First-principles data

Within GGA-PBEsol, HfTi3 [Pm-3m] is found to have a V/N of 18 Å³ per atom.
Cd2SSe [P-4m2, no. 115] (uniaxial [100] strain of -1%) was studied in GGA-PBE, where its wavenumber of the lowest-lying optical phonon at the Brillouin zone centre (negative if imaginary) equals 46.20 cm-1.
Within r²SCAN+rVV10, YCF [C2/m] is found to have a ρ of 4.59 g/cc, a decomposition energy ΔEd (compound minus competing phases) of 131 meV/atom, a cohesive energy of the solid of 6.48 eV per atom and a density of states at the Fermi level of 0.27 per eV per atom.
Within r²SCAN, Ra2BaAu2 [P4/mbm, no. 127] is found to have a formation enthalpy of -0.6 eV per atom.
Ti2Fe3Sb2 [R3m, no. 160] was studied in r²SCAN+rVV10, where its ρ equals 8.21 g/cc, its decomposition energy ΔEd (compound minus competing phases) equals 83 meV/atom, its cohesive energy of the solid equals 4.56 eV per atom and its density of states at the Fermi level equals 0.00 per eV per atom.
Within PET-OMat-S (machine-learned potential), B20 manganese monosilicide [P213, no. 198] is found to have a formation enthalpy of -0.5 eV per atom. Experimentally, MnSi (P213) has a formation enthalpy of -58.8 kJ/mol, or -0.305 eV/atom (298 K).
Within r²SCAN+rVV10, Na5La3O7 [I-4m2, no. 119] is found to have a magnetic moment of 0.0 Bohr magnetons per atom.
TlBiHg2S4 [P2/c, no. 13] was studied in HSE, where its calculated Eg (direct) equals 1.91 eV.
LiRuAl2 [Fm-3m] was studied in GGA-PBE, where its ρ equals 4.91 g/cc, its decomposition energy ΔEd (compound minus competing phases) equals 13 meV/atom, its cohesive energy of the solid equals 4.29 eV per atom and its density of states at the Fermi level equals 0.39 per eV per atom.
Li5Zr2 [R-3m] was studied in PET-OMat-S (machine-learned potential), where its formation enthalpy equals 0.4 eV per atom.
Within r²SCAN+rVV10, Rb2GeF6 [P-3m1] is found to have a magnetic moment of 0.0 Bohr magnetons per atom.
YAg2B2C [I4/mmm, no. 139] was studied in r²SCAN, where its V/N equals 14 Å³ per atom.